DFT results

compound & space group & functional & result \\
\hline
ordered Cd0.8Mg0.2S0.6Te0.4 & Cm & DFT-PBEsol & volume of the unit cell 558.6 Å³; number of atoms in the cell 20 \\
Ag2Au3 & P4/m & DFT-r2SCAN & volume of the unit cell 173.9 Å³; number of formula units Z 2 \\
rock-salt yttrium nitride & Fm-3m & DFT-PBE & volume of the unit cell (8 atoms) 118.5 Å³ \\
PbB2TeO6 & R-3 & r²SCAN+rVV10 & volume of the unit cell (hexagonal axes, 30 atoms) 384.3 Å³ \\
Ba10HgPtV6O24 & P-3 & r²SCAN+U & volume of the unit cell 760.6 Å³; number of formula units Z 1; volume per atom 18.11 Å³ \\
BaAu12 & I4/mmm & DFT-r2SCAN & volume of the unit cell (26 atoms) 513.5 Å³; volume per atom 19.75 Å³ \\
Sr2Cu3O4Cl2 & I4/mmm & SevenNet-0 (machine-learned potential) & volume of the unit cell 390.7 Å³; number of formula units Z 2 \\
Cu16Zn7TiSn8Se24S8 & P1 & DFT-r2SCAN & volume of the unit cell 1431 Å³; number of formula units Z 1 \\
TiVO4 & I-4m2 & DFT-PBE & volume of the unit cell (12 atoms) 135.7 Å³ \\
CoPd7B4 & Amm2 & PET-OMat-S (machine-learned potential) & volume of the unit cell (24 atoms) 278.7 Å³; volume per atom 11.61 Å³ \\
RhGe2 & Fm-3m & DFT-HSE06 & volume of the unit cell 201.7 Å³; number of atoms in the cell 12 \\
Pb6ZnTe7 & I4/mmm & DFT-PBEsol & volume of the unit cell (28 atoms) 899.1 Å³ \\